Simulation summary

## MnGeSi2N5 (space group P2_1/c)
r2SCAN results
unit cell volume: 406.4 Å³
number of atoms in the cell: 36

## ErAu (space group Pm-3m)
MACE-MPA-0 (a learned potential that was trained on PBE), at its own relaxed structure and not DFT's results
unit cell volume (2 atoms): 45.52 Å³